Cu8SiS6 (space group Pmn21, No. 31) / DFT (r2SCAN) / formation enthalpy: -0.33 eV atom⁻¹
Tb2SiO4Se (space group Pbcm, No. 57), at 600 K / DFT (r2SCAN) / phonon thermal conductivity in the a direction inside one 100 nm grain: 1.2 W/mK / intragrain lattice thermal conductivity along b for a grain size of 100 nm: 1.8 W/mK / c-axis lattice thermal conductivity of a single 100 nm grain: 1.2 W/mK
Ba2EuReO6 (space group Fm-3m), (110) surface, ending in 2 O over Ba2EuReO2 / DFT (r2SCAN) / surface energy per unit area: 0.97 J/m2
Zr3Sn (space group I4/mmm, No. 139) / DFT (LDA) / DOS within ~0.2 eV of EF: 1.061 states/eV per atom / ⟨vF⟩: 3.270 10⁵ m/s
Ti(AsO4)F (space group C2/c) / DFT (r2SCAN) / calculated smallest direct gap: 3.45 eV
ZnYb2S2Te2O14 (space group P-1, No. 2) / mBEEF (remark: 4f levels left out) / calculated energy gap between occupied and unoccupied states: 4.653 eV
In4Ni15Si (space group P4/mmm, No. 123) / DFT (r2SCAN) / Ni 3d PDOS per atom integrated over occupied states: 8.9 / barycentre of the filled part of the Ni 3d band referenced to the Fermi energy: -1.82 eV / In 5s PDOS per atom integrated over occupied states: 1.3 / barycentre of the filled part of the In 5s band referenced to the Fermi energy: -6.69 eV / In 5p PDOS per atom integrated over occupied states: 2.5 / barycentre of the filled part of the In 5p band referenced to the Fermi energy: -4.07 eV
strontium selenite (SrSeO3) (space group P21/m, No. 11), La incorporated on the Sr sublattice / r2SCAN with HSE06 band edges / zero-phonon energy for hole capture at a centre of charge -1: 3.15 eV / relaxation energy E_rel (hole capture, initial charge -1): 1.02 eV / avg. phonon energy (h⁺ capture at q = -1): 48 meV / lower bound on the Huang–Rhys factor S for hole capture in charge state -1: 21.0 / classical barrier for nonradiative hole capture in charge state -1: 1.12 eV / luminescence band maximum for radiative capture of a hole by the defect with charge -1: 2.13 eV
platinum(110)/vanadium tetrasulfide (11-1) / r2SCAN+rVV10 (remark: this method failed a lab check: work of separation) / interface separation energy: 1.89 J/m2
Nb5Ba2O9 (space group P4/mmm, No. 123) / DFT (r2SCAN) / Δa/a (%) per 1% ΔV/V: 0.29 / per cent change in c-axis length for a unit-cell volume change of 1 per cent: 0.41
SnPt2Mg6 (space group Immm, No. 71) / DFT (r2SCAN) / ε′(633 nm): -19 / imaginary dielectric function ε2(633 nm): 17
fcc silver / DFT (r2SCAN) / magnetic moment: 0.00 μ_B/atom
(001)-oriented Cu5Bi5Pb4SrO10Se5 surface (space group P4/n, No. 85) / DFT (r2SCAN) / surface ionization potential: 2.03 eV
SnCr2GeO8 (space group C2/m, No. 12) / r2SCAN+U / magnitude of the Cr spin magnetic moment with spin-orbit coupling: 1.80 μ_B / total spin moment (SOC included): 4.00 μB per formula unit
Sr2UPuO6 (space group P21/c) / r2SCAN+U / average QTAIM charge of Sr: 1.61 e / average QTAIM charge of U: 2.76 e / average QTAIM charge of Pu: 2.09 e / average QTAIM charge of O: -1.34 e
Co3CeB2 (space group P6/mmm, No. 191) / r2SCAN+D3 / lattice parameter a: 5.101 angstrom / c: 2.882 angstrom; vs observed: a = 5.061 Å (298 K)
FeCoS2 (space group Aem2, No. 39), at 300 K / r2SCAN+rVV10 / phononic part of the thermal conductivity: 8.8 W/mK / isotopically pure κph: 8.8 W/mK / κph with boundary scattering for 100 nm grains: 5.4 W/mK / lattice thermal diffusivity: 4.2 mm²/s / CV: 2.09 MJ/(m³ K) / mode-heat-capacity-weighted average anharmonic linewidth as a percentage of frequency: 1.7
MoFeNiPt (space group I-4m2) / DFT (r2SCAN) / DOS(EF): 0.72 per eV per atom
IrPSe (space group Pca21, No. 29) / DFT (r2SCAN) / average electron effective mass: 0.65 mₑ
InSiP3 (space group Pnma, No. 62), at 600 K / DFT (r2SCAN) / phononic part of the thermal conductivity: 1.8 W/mK / isotopically pure κph: 1.8 W/mK / κph with boundary scattering for 100 nm grains: 1.4 W/mK / lattice thermal diffusivity: 0.95 mm²/s / CV: 1.93 MJ/(m³ K) / mode-heat-capacity-weighted average anharmonic linewidth as a percentage of frequency: 3.3
Hf2CN (space group R-3m) / DFT (r2SCAN) / calculated energy gap including spin-orbit interaction: 0.00 eV
Mo3VNb (space group Cmcm, No. 63) / DFT (r2SCAN) / stiffness coefficient c44: 62.4 GPa / stiffness coefficient c55: 138 GPa / stiffness coefficient c66: 65.4 GPa
PaAc3K4Se8 (space group R-3m, No. 166) / r2SCAN+rVV10 / shortest Pa–Se bond length: 2.98 angstrom / shortest Ac–Se bond length: 3.10 angstrom / shortest K–Se bond length: 3.31 angstrom
Zn2Pt4HfY (space group P-6m2, No. 187) / DFT (LDA) / formation enthalpy: -0.93 eV atom⁻¹
ordered AgGe0.5Sn0.5 (space group P4/mmm, No. 123) / DFT (r2SCAN) / ρ: 8.543 g/cm3 / average nearest-neighbor distance: 3.031 angstrom / lattice parameter a: 4.286 angstrom / c: 4.307 angstrom / mean bond length between the Ge site and its 12 nearest neighbours: 3.036 angstrom
RhNb (space group P4/mmm, No. 123), Li incorporated on the Nb sublattice, 1 in 16 / MACE-MPA-0 (machine-learned potential) / substitutional energy: 0.55 eV
AuPd8Fe2 (space group Immm, No. 71) / DFT (r2SCAN) / bulk resistivity times mean free path along the axis where the product is largest: 19.0 ×10⁻¹⁶ Ω m² / spin polarisation of the current: 45 %
CoMgAg2F6 (space group P21/c, No. 14) / r2SCAN+U / bulk/shear modulus ratio: 3.39 / compressional wave velocity: 4.90 km/s / transverse speed of sound: 2.26 km/s / average speed of sound: 2.54 km/s / ΘD: 328 K / glass limit of κ_lat: 0.99 W/mK
Si33.4Al8.9O12.7N45 glass / r2SCAN+rVV10 (remark: a learned potential made the glass) / mass density: 2.978 g/cm3 / elastic modulus (E): 216.319 GPa / average number of nearest neighbors per cation: 3.980 / mean bond length: 1.750 angstrom / formation energy per atom (E_form): -1.497 eV atom⁻¹
(110)-oriented ordered Mg0.25Hg0.5Cd0.25Te surface (space group I-42m, No. 121), Hg2Te2 termination above MgCdTe2, from the bulk band edges / r2SCAN+rVV10 / surface electron affinity χ: 4.81 eV
CuAlSeS (space group I212121) / DFT (r2SCAN) / highest longitudinal-optic (LO) polar mode frequency: 454 cm⁻¹
La4N2Se3 (space group C2/c), interstitial N, in the growth that favours it most / r2SCAN+rVV10 with HSE06 band edges (remark: further charges may be stable) / E_form at the VBM (q = +3): -0.37 eV / E_form at the VBM (q = +2): 0.56 eV / E_form at the VBM (q = +1): 1.26 eV / E_form at the VBM (q = 0): 2.58 eV / E_form at the VBM (q = -1): 3.98 eV / E_form at the VBM (q = -2): 6.43 eV